| formula | symmetry | functional | result |
|---|---|---|---|
| Rb2Pm2HfTe6 | C2/m | r2SCAN+rVV10 | electron effective mass along b 0.34 m_e; me* (⊥ bc) 0.75 m_e; electron effective mass along the c axis 1.8 m_e |
| KCaDyCl6 | P-31c | r2SCAN+rVV10 | conduction-band effective mass parallel to the ab plane 2.6 m_e; electron effective mass along the c axis 8.4 m_e |
| ordered PdSe1.5S0.5 | C2/m | r2SCAN+rVV10 | mean Bader charge on palladium atoms 0.34 e; mean Bader charge on selenium atoms -0.11 e; mean Bader charge on sulfur atoms -0.37 e |
| Al5Si | P-62m | r2SCAN meta-GGA | phonon-limited basal-plane resistivity at 300 K 5.358 uOhm cm; phonon contribution to the c-axis resistivity at 300 K 4.913 uOhm cm; electron-phonon coupling constant λ 0.701; electronic mean free path at T = 300 K 10.92 nm |